{"compound": "Ca2P2S6", "space_group": "P21/c, No. 14", "system": "point defect Cl_S, atomic position 4e: 0.08, 0.19, 0.93", "method": "DD-RSH-CAM", "charge-state transition level (+/−) referenced to the VBM [eV]": 2.51, "charge-state transition level (+/−) under the CBM [eV]": 2.42}
{"compound": "ytterbium manganese germanide YbMn2Ge2", "space_group": "I4/mmm, No. 139", "system": "(100) surface, film 7.8 angstroms in thickness", "method": "DFT (PBEsol)", "magnetic moment per atom [μB/atom]": 0.90}
{"compound": "BaBi2O5", "space_group": "Cmcm", "method": "DFT (r2SCAN)", "remark": "metallic, and in good metals electrons carry most of the heat", "B/G ratio": 3.76, "speed of sound (longitudinal) [km s⁻¹]": 4.24, "shear sound velocity [km s⁻¹]": 1.88, "average elastic wave velocity vm [km s⁻¹]": 2.12, "Debye temperature [K]": 242, "minimum lattice thermal conductivity [W/m-K]": 0.66}
{"compound": "P2S7", "space_group": "P21/c, No. 14", "method": "r²SCAN+rVV10", "energy above the ground-state hull [meV/atom]": 0.0, "atomization energy per atom [eV atom⁻¹]": 3.35, "mass density [g cm⁻³]": 2.16}
{"compound": "V3B2/H-terminated diamond(001) Schottky junction", "method": "DFT (r2SCAN)", "interfacial energy σ [J m⁻²]": 3.94}
{"compound": "Ca5Zn3", "space_group": "P4/mmm", "method": "DFT (r2SCAN)", "C11 [GPa]": 52.6, "C12 [GPa]": 17.2, "C13 [GPa]": 17.7, "C33 [GPa]": 43.6, "C44 [GPa]": 20.9, "C66 [GPa]": 23.5}
{"compound": "SrY2Si3O10", "space_group": "P-1, No. 2", "system": "electrons in the conduction band", "method": "r²SCAN+SOC", "Seebeck coefficient S at T = 600 K and doping concentration 1e+18 cm⁻³ [μV/K]": -495, "Seebeck coefficient S at T = 600 K and doping concentration 1e+19 cm⁻³ [μV/K]": -299, "Seebeck coefficient S at T = 600 K and doping concentration 1e+20 cm⁻³ [μV/K]": -123}
{"compound": "PtS2", "space_group": "P-3m1", "method": "r²SCAN+rVV10", "depth of the monolayer conduction band minimum below the vacuum level [eV]": 4.63, "monolayer thickness excluding van der Waals radii [Å]": 2.49, "layer strain upon isolation from the bulk [%]": -0.8, "stacking period per layer in the parent crystal [Å]": 5.13, "shortest interlayer contact distance d_min [Å]": 3.37}
{"compound": "YFe2GeSi", "space_group": "I4mm, No. 107", "method": "DFT (r2SCAN)", "avg. Bader vol. (Y) [Å³]": 14.8, "avg. Bader vol. (Fe) [Å³]": 13.6, "avg. Bader vol. (Ge) [Å³]": 20.5, "avg. Bader vol. (Si) [Å³]": 18.2}
{"compound": "CaLaCrWO6", "space_group": "Pc, No. 7", "system": "(010) surface, terminated by 2 O over Ca, from the bulk band edges", "method": "r²SCAN+U", "CBM depth below vacuum [eV]": 2.86}
{"compound": "SrZr0.25Sn0.75O3", "space_group": "I4/mcm, No. 140", "system": "randomly substituted solid solution", "method": "DFT (r2SCAN)", "remark": "The cell didn't keep the structure that is given, since the atoms of one kind of site moved 0.32 Å together, so its values are those of a distorted form", "avg. interatomic distance for bonded Zr–O pairs [Å]": 2.08, "avg. interatomic distance for bonded Sn–O pairs [Å]": 2.06}
{"compound": "Ca4Al2Si2O11", "space_group": "C2, No. 5", "method": "DFT (r2SCAN)", "C11 [GPa]": 272, "C12 [GPa]": 111, "C13 [GPa]": 60.6, "C22 [GPa]": 287, "C23 [GPa]": 64.4, "C33 [GPa]": 351}
{"compound": "CaY2Be2P4ON10", "space_group": "P4bm", "method": "PBEsol, at the ground state's structure", "estimated energy of the trivalent cerium 5d state below the bottom of the conduction band [eV]": 0.36}
{"compound": "barium hafnium sulfide Ba2HfS4", "space_group": "I4/mmm, No. 139", "method": "hybrid DFT (HSE06)", "computed E_gap [eV]": 1.63}
{"compound": "Ga4Si2As2TeSe3", "space_group": "P3m1, No. 156", "method": "vdW-DF3-opt2", "average volume per atom [Å^3/atom]": 25.0}
{"compound": "AlAs/Al0.875Ga0.125P on AlAs0.3125P0.6875(001)", "method": "HSE06+SOC", "band offset CBM(Al0.875Ga0.125P) − CBM(AlAs) [eV]": -0.171, "band offset VBM(AlAs) − VBM(Al0.875Ga0.125P) [eV]": 0.512, "computed band gap Eg of AlAs [eV]": 1.774, "computed band gap Eg of Al0.875Ga0.125P [eV]": 2.115}